DFT results

Within r2SCAN+rVV10 shifted to the HSE06 gap, Ag3Se8Y3Zr (R-3m, rhombohedral) is found to have an index of refraction at 589 nm for light polarized perpendicular to the c-axis of 3.24 and a n (E ∥ c, λ = 589 nm) of 3.00.
Within r2SCAN shifted to the HSE06 gap, Au3K7O2 (I4/mmm, tetragonal) is found to have an index of refraction at 589 nm for light polarized perpendicular to the c-axis of 2.18 and a n (E ∥ c, λ = 589 nm) of 2.33.
Rb2PdTe2 (Immm) was studied in r2SCAN+rVV10 shifted to the HSE06 gap, where its index of refraction along a at a wavelength of 589 nm equals 4.41, its index of refraction along b at a wavelength of 589 nm equals 3.20 and its n (E ∥ c, λ = 589 nm) equals 2.20.
BaBe2F8Pb (C2/m, monoclinic) was studied in r2SCAN shifted to the HSE06 gap + SOC, where its real part of the refractive index at 589 nm with the electric field 5° off the a axis equals 1.53, its index of refraction along b at a wavelength of 589 nm equals 1.54 and its refractive index at 589 nm for light polarized nearly perpendicular to the ab plane equals 1.56.
As2Rb2S6Sn (P-3, trigonal) was studied in r2SCAN+rVV10 shifted to the HSE06 gap, where its index of refraction at 589 nm for light polarized perpendicular to the c-axis equals 2.75 and its n (E ∥ c, λ = 589 nm) equals 2.27.
C13H14Cl2N2Zn (P21/m) was studied in r2SCAN+rVV10 shifted to the HSE06 gap, where its real part of the refractive index at 589 nm with the electric field 35° off the a axis equals 1.67, its index of refraction along b at a wavelength of 589 nm equals 1.80 and its n(589 nm) at 39° from c equals 1.86.
gadolinium iodide (GdI3) (R-3, rhombohedral) was studied in r2SCAN+rVV10 shifted to the HSE06 gap, where its index of refraction at 589 nm for light polarized perpendicular to the c-axis equals 2.10 and its n (E ∥ c, λ = 589 nm) equals 2.07.
Within r2SCAN shifted to the HSE06 gap + SOC, Ba4PbSe5 (I4) is found to have an index of refraction at 589 nm for light polarized perpendicular to the c-axis of 2.61 and a n (E ∥ c, λ = 589 nm) of 2.69.